Computed values

Crystal; Space group; Functional; ρλ product along the least favorable axis [×10⁻¹⁶ Ω m²]
LaZn₄Ga₃; P4/mmm; r²SCAN; 24.5